crystal, symmetry, functional, remark, result
δ-YH2, "Fm-3m, #225", r²SCAN, -, unit cell volume (Z = 4) 140.8 Å³
L12 FePt3, -, GGA-PBEsol, not the ground state, volume of the unit cell 57.42 Å³; number of atoms in the cell 4
BaH2SiP4O14, P-1, r²SCAN, -, conventional cell volume 258.1 Å³; number of formula units Z 1
cubic Li2AgSn, "F-43m, #216", PW91, -, conventional cell volume (16 atoms) 286.8 Å³
trigonal CsScSn2O6, "P-31m, #162", r2SCAN+rVV10, -, cell volume (10 atoms) 186.6 Å³
rhombohedral BaCdBiBr, "R-3m, #166", MS0, -, unit cell volume (hexagonal axes) 870.3 Å³; number of atoms in the cell 24; volume per atom 36.26 Å³
orthorhombic VNiSi, "Pnma, #62", GGA-PBE, -, cell volume V (Z = 4) 146.5 Å³
monoclinic ordered Ba0.5Sr0.5Sn2, "P2/m, #10", MACE-MPA-0 (machine-learned potential), doubtful: it relaxed to a cell whose proportions differ from the given one's by over 8%, unit-cell volume (6 atoms) 202.3 Å³
GdTl3, Pm-3m, GGA-PBE, -, unit cell volume (4 atoms) 111.0 Å³
rhombohedral MoMn3Ge4, "R3, #146", GGA-PBEsol, -, "unit cell volume (hexagonal axes, Z = 3) 326.3 Å³"
rhombohedral CaMgTi2O6, "R3, #146", PET-OMAD-S (machine-learned potential), -, "cell volume V (hexagonal axes, Z = 3) 329.4 Å³"
L12 FePd3, Pm-3m, PET-OMat-S (machine-learned potential), -, volume of the conventional unit cell 58.76 Å³; number of formula units Z 1
fluorite-type NiSi2, -, GGA-PBE, -, unit cell volume (12 atoms) 161.3 Å³
orthorhombic WVO4, "Cmmm, #65", GGA-PBE, -, unit cell volume 130.3 Å³; number of formula units Z 2
orthorhombic Ag2Zn5Al, "Pbam, #55", r²SCAN, -, cell volume (Z = 2) 243.2 Å³; volume per atom 15.20 Å³
AgAsS2, Cc, r²SCAN, -, cell volume V (Z = 4) 341.4 Å³
hexagonal SnO2, "P6_222, #180", GGA-PBE, -, unit-cell volume 209.3 Å³; number of formula units Z 3; volume per atom 23.26 Å³
monoclinic Hg2GaBr, "P2_1/m, #11", r2SCAN+rVV10, -, cell volume V 210.4 Å³; number of formula units Z 2; volume per atom 26.30 Å³
Al2RuCu, Fm-3m, r²SCAN, -, conventional cell volume (16 atoms) 209.0 Å³
HfZrZn2, Fm-3m, SOGGA, -, volume of the unit cell 278.8 Å³; number of atoms in the cell 16; volume per atom 17.43 Å³
Mg2ZrPt4Ge, P4/mmm, r2SCAN+SOC, -, cell volume V (8 atoms) 129.6 Å³; volume per atom 16.20 Å³
L12 Ag3In, -, r²SCAN, -, unit cell volume (4 atoms) 73.48 Å³; volume per atom 18.37 Å³
Pt4Ni2Ge3, Amm2, GGA-PBEsol, -, cell volume V (18 atoms) 257.1 Å³
monoclinic Ta2W3NbC6, "Cm, #8", PET-OMat-S (machine-learned potential), -, cell volume V (24 atoms) 265.6 Å³
beta-MoB, "Cmcm, #63", rev-vdW-DF2, -, unit cell volume (8 atoms) 82.65 Å³
hexagonal TaNbC2, "P-6m2, #187", r²SCAN, -, unit cell volume 52.40 Å³; number of formula units Z 1
tetragonal Ta2Pt, "I4/mcm, #140", r²SCAN, -, unit cell volume 210.7 Å³; number of formula units Z 4; volume per atom 17.56 Å³
InGa5P2Sb4, P3m1, SOGGA, -, unit cell volume (12 atoms) 314.6 Å³
β-PbO2, "P4_2/mnm, #136", PBE0, -, unit cell volume (6 atoms) 83.10 Å³
L21 MgNi2Sn, -, GGA-PBE, -, unit cell volume 236.0 Å³; number of atoms in the cell 16; volume per atom 14.75 Å³
trigonal NiHf, "P31m, #157", r²SCAN, -, unit-cell volume 282.8 Å³; number of formula units Z 9; volume per atom 15.71 Å³
TiCl4, P21/c, rVV10, -, unit cell volume (Z = 4) 566.0 Å³; volume per atom 28.30 Å³